DFT results

- Bi2 O2 S1 (No. 164), biaxial ε$_∥$ = +2%, (0001) plane: PET-OMat-S (machine-learned potential) (remark: without LO-TO splitting) highest zone-center phonon 385 cm⁻¹
- S1 Sn2 Te1 (No. 166), at 2 GPa: r²SCAN+rVV10 (remark: without LO-TO splitting) highest zone-center phonon 168 cm⁻¹